Computed values

Task: estimate the r2SCAN meta-GGA result for SiPN$_3$ (Cc, #9).
Answer: volume of the unit cell (20 atoms) 224.4 Å³

Q: What does PBE+D4 give for NaRb$_3$Br$_4$ (Pm-3m, #221)?
A: The unit cell volume is 314.9 Å³ and the number of formula units Z is 1.

Q: What does HSE06 hybrid DFT give for Ga$_2$CdZr (P4/mmm, #123)?
A: The volume of the conventional unit cell (4 atoms) is 73.24 Å³ and the volume per atom is 18.31 Å³.

Task: estimate the r2SCAN meta-GGA result for Tl$_3$PS$_4$ (Cmcm, #63).
Answer: unit cell volume (32 atoms) 879.4 Å³

Task: estimate the r2SCAN meta-GGA result for Ni$_{14}$VGe (P4/mmm, #123).
Answer: unit-cell volume (16 atoms) 172.2 Å³ and volume per atom 10.76 Å³

Q: What does PBE+D3(BJ) give for Hf3ZrSe8 (C2/m)?
A: The volume of the unit cell is 581.9 Å³ and the number of formula units Z is 2.

Task: estimate the PET-OMat-S (machine-learned potential) result for CdNi$_6$Mn (P-6m2, #187).
Answer: volume of the unit cell 97.30 Å³ and number of formula units Z 1

Q: What does r2SCAN+rVV10 give for junitoite (CaZn$_2$Si$_2$O$_7$·H$_2$O)?
A: The volume of the conventional unit cell (60 atoms) is 663.6 Å³ and the volume per atom is 11.06 Å³.

Q: What does MACE-MPA-0 (machine-learned potential) give for GeSi$_2$C$_3$ (P3m1, #156)?
A: The conventional cell volume is 66.68 Å³, the number of atoms in the cell is 6 and the volume per atom is 11.11 Å³.

Task: estimate the PBE+D3 result for InTe (Fm-3m).
Answer: volume of the unit cell (Z = 4) 242.2 Å³

Q: What does MACE-MPA-0 (machine-learned potential) give for Sn3SiGe4 (P-43m)?
A: The cell volume is 214.5 Å³, the number of formula units Z is 1 and the volume per atom is 26.82 Å³.

Task: estimate the GGA-PBEsol result for SiCoGe (Pnma).
Answer: unit-cell volume 166.0 Å³ and number of formula units Z 4

Task: estimate the PET-OMat-S (machine-learned potential) result for SrGe$_2$SiS$_5$ (Cm, #8).
Answer: volume of the conventional unit cell 412.7 Å³ and number of formula units Z 2

Q: What does DFT-LDA give for BiCa$_4$Te$_2$Br (I4/mmm, #139)?
A: The unit cell volume (Z = 2) is 476.1 Å³.

Task: estimate the r2SCAN meta-GGA result for CrTa$_2$B$_2$ (P4/mbm, #127).
Answer: unit cell volume 112.8 Å³, number of formula units Z 2 and volume per atom 11.28 Å³

Task: estimate the r2SCAN+rVV10 result for Tc$_3$YSi$_2$ (Cccm, #66).
Answer: unit cell volume 389.3 Å³ and number of atoms in the cell 24

Task: estimate the HSE06 hybrid DFT result for ZnGeN$_2$ (R-3m, #166).
Answer: unit cell volume (hexagonal axes, 12 atoms) 113.5 Å³ and volume per atom 9.460 Å³

Q: What does r2SCAN+rVV10 give for CaTlI$_3$ (Cmcm, #63)?
A: The volume of the conventional unit cell is 778.6 Å³ and the number of formula units Z is 4.

Task: estimate the sX-LDA result for H$_2$Zn$_2$O$_3$ (P-3m1, #164).
Answer: cell volume (Z = 1) 57.52 Å³

Q: What does AM05 give for Cs3RbBr3I (Amm2)?
A: The conventional cell volume is 799.1 Å³ and the number of formula units Z is 2.

Task: estimate the r2SCAN meta-GGA result for KGdSnO4 (P-421m).
Answer: cell volume V (Z = 4) 418.6 Å³

Task: estimate the r2SCAN+rVV10+SOC result for ThCs$_2$Cl$_4$IBr (Cm, #8).
Answer: unit cell volume (18 atoms) 652.1 Å³ and volume per atom 36.23 Å³

Task: estimate the GGA-PBEsol result for Pb$_3$Sn (I-42d, #122).
Answer: cell volume 484.0 Å³ and number of formula units Z 4

Q: What does r2SCAN meta-GGA give for ScAsSSe$_3$ (P1, #1)?
A: The unit-cell volume (Z = 1) is 161.6 Å³.